DFT results

Task: estimate the r2SCAN result for Ba2 Cu2 O13 P2 Te2 (C2/c) (remark: without LO-TO splitting).
Answer: highest phonon wavenumber at q = 0 (without LO–TO splitting) 1112 1/cm

Q: What does PBEsol give for Al2 Hf6 Pt1 (P6̄2m) (under 8 GPa pressure) (remark: without LO-TO splitting)?
A: The highest phonon wavenumber at q = 0 (without LO–TO splitting) is 343 1/cm.

Task: estimate the r2SCAN result for Au1 Ca1 Li1 (Imm2) (remark: without LO-TO splitting).
Answer: highest phonon wavenumber at q = 0 (without LO–TO splitting) 366 1/cm

Q: What does r²SCAN+rVV10 give for alpha-PbSnF4 (P4/nmm) (remark: has imaginary modes; without LO-TO splitting)?
A: The highest phonon wavenumber at q = 0 (without LO–TO splitting) is 438 1/cm.

Q: What does PBEsol give for Ag2 Te1 Y2 (P6̄m2) (remark: without LO-TO splitting)?
A: The highest phonon wavenumber at q = 0 (without LO–TO splitting) is 214 1/cm.

Task: estimate the r²SCAN+U result for Ag2 Al1 Co1 F7 (P1̄) (remark: without LO-TO splitting).
Answer: highest phonon wavenumber at q = 0 (without LO–TO splitting) 617 1/cm

Task: estimate the r2SCAN result for Ba3 Lu2 O7 (I4/mmm) (remark: has imaginary modes; without LO-TO splitting).
Answer: highest phonon wavenumber at q = 0 (without LO–TO splitting) 529 1/cm

Task: estimate the PET-OMAD-S (machine-learned potential) result for Al2 Ga1 P3 (Immm) (remark: without LO-TO splitting).
Answer: highest phonon wavenumber at q = 0 (without LO–TO splitting) 311 1/cm

Task: estimate the r2SCAN result for Pt4 Sb4 Zr3 (I4̄2m) (remark: without LO-TO splitting).
Answer: highest phonon wavenumber at q = 0 (without LO–TO splitting) 232 1/cm

Q: What does PBEsol give for orthorhombic PtSi (Pnma) (under +2.25% shear between [010] and [100]) (remark: without LO-TO splitting)?
A: The highest phonon wavenumber at q = 0 (without LO–TO splitting) is 405 1/cm.

Task: estimate the PBEsol result for Cd1 Hg1 Se2 (R3m) (remark: without LO-TO splitting).
Answer: highest phonon wavenumber at q = 0 (without LO–TO splitting) 185 1/cm

Q: What does PBEsol give for FeSi-type PdAl (under +0.75% shear between [110] and [001]) (remark: without LO-TO splitting)?
A: The highest phonon wavenumber at q = 0 (without LO–TO splitting) is 345 1/cm.

Task: estimate the r2SCAN result for Al4P2AsSb (R3m) (+1.5% biaxial strain in the (0001) plane) (remark: without LO-TO splitting).
Answer: highest phonon wavenumber at q = 0 (without LO–TO splitting) 435 1/cm

Task: estimate the PBEsol result for Mg2 N2 Zn1 (C2/m) (remark: without LO-TO splitting).
Answer: highest phonon wavenumber at q = 0 (without LO–TO splitting) 667 1/cm

Q: What does PBEsol give for Al2 Mg1 O6 Ti1 (R3̄) (remark: without LO-TO splitting)?
A: The highest phonon wavenumber at q = 0 (without LO–TO splitting) is 674 1/cm.

Task: estimate the HSE06 result for TiAl3-type TaPd₃ (uniaxial strain ∥ [100]: +3.6%, transverse dimensions constant) (remark: without LO-TO splitting).
Answer: highest phonon wavenumber at q = 0 (without LO–TO splitting) 201 1/cm

Task: estimate the PBEsol+U result for Cu1 O6 V2 (P1̄) (remark: without LO-TO splitting).
Answer: highest phonon wavenumber at q = 0 (without LO–TO splitting) 968 1/cm

Task: estimate the rVV10 result for Bi3SbSe3Te3 (R3m) (remark: without LO-TO splitting).
Answer: highest phonon wavenumber at q = 0 (without LO–TO splitting) 163 1/cm

Task: estimate the PET-OMat-S (machine-learned potential) result for Cd1 Cu2 S2 Sn1 Te2 (Fmm2) (under 1 GPa pressure) (remark: without LO-TO splitting).
Answer: highest phonon wavenumber at q = 0 (without LO–TO splitting) 280 1/cm

Q: What does r²SCAN+rVV10 give for P1 Se1 (P2₁/c) (remark: without LO-TO splitting)?
A: The highest phonon wavenumber at q = 0 (without LO–TO splitting) is 447 1/cm.

Q: What does r²SCAN+rVV10 give for Mg2 Sb3 Sr2 (C2/m) (remark: without LO-TO splitting)?
A: The highest phonon wavenumber at q = 0 (without LO–TO splitting) is 280 1/cm.

Q: What does r2SCAN give for Mg1 O12 S3 Zr1 (R3c) (remark: has imaginary modes; without LO-TO splitting)?
A: The highest phonon wavenumber at q = 0 (without LO–TO splitting) is 1378 1/cm.

Task: estimate the PET-OMat-S (machine-learned potential) result for Al4 Au3 Ge1 La2 (P4̄m2) (remark: without LO-TO splitting).
Answer: highest phonon wavenumber at q = 0 (without LO–TO splitting) 317 1/cm

Task: estimate the HISS result for In3 La1 Mg4 (P4/mmm) (remark: without LO-TO splitting).
Answer: highest phonon wavenumber at q = 0 (without LO–TO splitting) 244 1/cm

Q: What does PBEsol give for As4 Be1 Ge2 Mg1 (I4̄) (remark: without LO-TO splitting)?
A: The highest phonon wavenumber at q = 0 (without LO–TO splitting) is 485 1/cm.

Q: What does PBEsol give for Ag1 Cu1 Sb1 (F4̄3m) (-4.5% biaxial strain parallel to (001)) (remark: without LO-TO splitting)?
A: The highest phonon wavenumber at q = 0 (without LO–TO splitting) is 204 1/cm.

Task: estimate the HSE06 result for In1 Li1 Zr4 (Cmmm) (remark: without LO-TO splitting).
Answer: highest phonon wavenumber at q = 0 (without LO–TO splitting) 350 1/cm

Task: estimate the rev-vdW-DF2 result for Br4 Ca1 Sn1 (C2/m) (remark: without LO-TO splitting).
Answer: highest phonon wavenumber at q = 0 (without LO–TO splitting) 209 1/cm

Q: What does PBEsol give for Nb10 Sn7 (P3̄1m) (remark: without LO-TO splitting)?
A: The highest phonon wavenumber at q = 0 (without LO–TO splitting) is 263 1/cm.

Task: estimate the PET-OMat-S (machine-learned potential) result for CoSi2 (I4/mcm) (remark: without LO-TO splitting).
Answer: highest phonon wavenumber at q = 0 (without LO–TO splitting) 403 1/cm

Q: What does r2SCAN give for rutile TiO₂ (under +1.8% shear between [110] and [001]) (remark: without LO-TO splitting)?
A: The highest phonon wavenumber at q = 0 (without LO–TO splitting) is 812 1/cm.
In experiments on unstrained TiO2 (rutile, P42/mnm), the highest zone-centre phonon is 826 cm⁻¹ (Raman-active B2g mode).

Task: estimate the r2SCAN result for Cd1 I4 Li2 (P4̄2m) (remark: without LO-TO splitting).
Answer: highest phonon wavenumber at q = 0 (without LO–TO splitting) 297 1/cm